CoNiSb4 in P2/m
functional: r²SCAN
average Co Bader charge: -0.27 e
average Ni Bader charge: -0.30 e
average Sb Bader charge: 0.14 e